## MgPbS2 (space group P4/mmm)
r²SCAN results
cell volume V (4 atoms): 91.27 Å³

## B2 CoGa (space group Pm3̄m)
RPBE results
unit-cell volume: 24.60 Å³
number of formula units Z: 1

## aluminum gallium tantalum oxide (AlGaTa₂O₈) (space group Cm)
r²SCAN results
volume of the conventional unit cell (24 atoms): 291.6 Å³

## AsP₂Sc₆Se₃ (space group C2/m)
r²SCAN results
unit cell volume (Z = 2): 474.2 Å³
volume per atom: 19.76 Å³

## Zr-Ta-Fe compound ZrTaFe₂ (space group P4/mmm)
HISS results
remark: doubtful
unit cell volume (Z = 1): 68.42 Å³

## C₂MnNiO₆ (space group R3̄)
PET-OMat-S (machine-learned potential) results
cell volume (hexagonal axes, Z = 3): 301.0 Å³

## Mn-Fe-Pt-Co compound MnFe₅PtCo (space group Amm2)
MACE-MPA-0 (machine-learned potential) results
cell volume V (16 atoms): 200.5 Å³

## S₄TeZn₅ (space group R3m)
GGA-PBEsol results
unit cell volume (hexagonal axes): 623.9 Å³
number of formula units Z: 3

## Mn-Fe-Co compound Mn₃Fe₃Co (space group R3m)
GGA-PBEsol results
remark: not the ground state
unit cell volume (hexagonal axes, Z = 3): 212.7 Å³
volume per atom: 10.13 Å³

## potassium manganese fluoride (K₂Mn₃F₁₂) (space group C2/m)
r2SCAN+U results
conventional cell volume: 571.9 Å³
number of atoms in the cell: 34
volume per atom: 16.82 Å³

## BeAlBC2 (space group P2/m)
r²SCAN results
volume of the conventional unit cell: 72.40 Å³
number of formula units Z: 2

## C12H10O12Pb3 (space group C2/c)
r2SCAN+rVV10 results
unit-cell volume: 1524 Å³
number of atoms in the cell: 148
volume per atom: 10.30 Å³

## cadmium lead telluride (Cd₅PbTe₆) (space group C2/m)
GGA-PBE results
unit cell volume (24 atoms): 717.1 Å³

## nickel chromate (space group Cmcm)
r²SCAN results
unit cell volume: 271.9 Å³
number of formula units Z: 4

## TiNb2Rh9 (space group P4/mmm)
r²SCAN results
cell volume V: 171.4 Å³
number of formula units Z: 1

## barium manganese oxide (BaMn₃O₆) (space group C2/m)
r²SCAN results
cell volume V: 1507 Å³
number of formula units Z: 12